DFT results

formula; space group; functional; result
HfSnO4; No. 30; HSE06; calculated Eg (direct) 4.80 eV
ThTeS; No. 62; HSE06; calculated Eg (direct) 0.71 eV
SbS3F5; No. 1; HSE06; calculated Eg (direct) 1.27 eV
RbSnClF2; No. 36; HSE06; "calculated Eg (direct) 5.08 eV; mass density 3.21 g/cm³; energy above the lowest-energy combination of other phases 3 meV atom⁻¹"
BaAg2S2; No. 164; HSE06; calculated Eg (direct) 2.01 eV
LiAlSiO4; No. 82; HSE06; calculated Eg (direct) 7.60 eV
RbBiSb; C2/m; HSE06; calculated Eg (direct) 0.51 eV
PI3Cl2; No. 59; HSE06; calculated Eg (direct) 2.55 eV
Zn2P2Se6; R-3; HSE06+D3; "calculated Eg (direct) 2.64 eV; mass density 5.14 g/cm³"
Sn3S2I2; No. 12; HSEsol; "calculated Eg (direct) 1.02 eV; calculated SOC-corrected band gap 0.95 eV; mass density 4.86 g/cm³; energy above the lowest-energy combination of other phases 52 meV atom⁻¹"
CaSbIO7; No. 74; HSE06; calculated Eg (direct) 3.05 eV
Ag2MnTeO6; P-31c; PBE; calculated Eg (direct) 0.43 eV